According to PBE, Ni₃Pt (Imm2) has a net magnetic moment of 2.35 μB per formula unit.

According to r²SCAN, KCu₂H₃S₂O₁₀ (C2/m) has a net magnetic moment of 0.00 μB per formula unit.

At the vdW-DF2 level, Heusler Rh₂MnSn (Fm-3m) (remark: in its own antiferromagnetic order) shows a net magnetic moment of 0.00 μB per formula unit.

At the r2SCANh level, rock-salt VO (Fm-3m) (remark: in its own antiferromagnetic order) shows a net magnetic moment of 0.00 μB per formula unit.

At the r²SCAN level, TaFe₃ (R3m) shows a net magnetic moment of 6.58 μB per formula unit.

At the r2SCANh level, AgMoO₂(AsO₄) (Pca2₁) shows a net magnetic moment of 0.00 μB per formula unit.

According to HSE06, orthorhombic CaTiO₃ (Pnma) has a net magnetic moment of 0.00 μB per formula unit.

At the r²SCAN level, V₂Ni₂Pt (C2/m) shows a net magnetic moment of 0.00 μB per formula unit.